DFT results

Crystal & Space group & System & Method & Remark & Result \\
\hline
tetragonal CsAlF$_{4}$ (cesium tetrafluoroaluminate) & #123 & - & r2SCAN meta-GGA & - & computed minimum direct band gap 8.613 eV \\
Ni2PtCu & Cmmm & - & r2SCAN meta-GGA & - & CIE L* 84; CIELAB red-green coordinate a* 1; b* value 4; CIELAB chroma C* 4 \\
monoclinic CuCd$_{2}$GaS$_{4}$ & #8 & - & r²SCAN with spin–orbit coupling & The undoped crystal's own electrons and holes change the coefficient by 10 μV/K or more up to 10¹⁸ per cm³ at 300 K, up to 10¹⁹ at 600 K and up to 10²⁰ at 900 K, and the second set's often at heavier doping and lower temperature too. Those values, of which some even have their sign reversed, hang on the gap, and on giving electrons and holes the same relaxation time. r2SCAN usually makes a gap too narrow. HSE06 gives these bands a gap of 1.13 eV & intrinsic charge-carrier density (n$_{i}$, 300 K) 5.7e+16 cm^-3; intrinsic charge-carrier density (n$_{i}$, 600 K) 2.4e+18 cm^-3; intrinsic charge-carrier density (n$_{i}$, 900 K) 1.1e+19 cm^-3 \\
tetragonal Ba$_{4}$In$_{2}$P & #139 & - & r2SCAN meta-GGA & - & mass density 5.01 g/cm^3 \\
Ca3N2 & R-3c & Li on Ca's site & r²SCAN with HSE06 band edges & - & no. of unpaired e⁻ (charge +2) 1; no. of unpaired e⁻ (charge +1) 0.00; no. of unpaired e⁻ (charge -1) 0.00 \\
monoclinic LaCuTeS & #14 & 300 K & r2SCAN meta-GGA & - & frequency ω at which the normalized cumulative κ$_{L}$ reaches 50% 37 cm⁻¹; frequency ω at which the normalized cumulative κ$_{L}$ reaches 90% 103 cm⁻¹ \\
tetragonal LaCoP$_{2}$ & #129 & - & r2SCAN meta-GGA & - & mass density 5.95 g/cm^3 \\
Sr3Al2Sn2 & Immm & - & HSE06 with spin–orbit coupling & - & undoped thermopower at 300 K with ∇T along a -10 μV K⁻¹; undoped thermopower at 600 K with ∇T along a -19 μV K⁻¹; undoped thermopower at 900 K with ∇T along a -25 μV K⁻¹; thermoelectric power of the undoped crystal parallel to the b axis at 600 K 13 μV K⁻¹; thermoelectric power of the undoped crystal parallel to the b axis at 900 K 15 μV K⁻¹ \\